{"compound": "Rb2CuTaS4", "space_group": "#70", "method": "PBEsol", "conventional cell volume (Z = 8) [Å³]": 1756}
{"compound": "RbSiO", "space_group": "I4/mmm", "method": "LDA", "volume of the conventional unit cell [Å³]": 282.3, "number of atoms in the cell": 12}
{"compound": "LaBiO4", "space_group": "#15", "method": "PBEsol", "volume of the conventional unit cell [Å³]": 351.7, "number of atoms in the cell": 24}
{"compound": "MnSnSb2O8", "space_group": "Cmmm", "method": "HSE06", "remark": "not the ground state", "conventional cell volume [Å³]": 284.0, "number of formula units Z": 2, "volume per atom [Å³]": 11.83}
{"compound": "chalcopyrite MgSnP2", "method": "r2SCAN", "volume of the unit cell (16 atoms) [Å³]": 400.3}
{"compound": "Ba2Mg4AgSn3", "space_group": "#115", "method": "r2SCAN", "unit cell volume (Z = 1) [Å³]": 286.7, "volume per atom [Å³]": 28.67}
{"compound": "KLiNb2O6", "space_group": "R3", "method": "MS2", "conventional cell volume (hexagonal axes) [Å³]": 380.7, "number of formula units Z": 3}
{"compound": "AgHg(SO4)2", "space_group": "#12", "method": "r2SCAN", "cell volume (Z = 2) [Å³]": 320.9}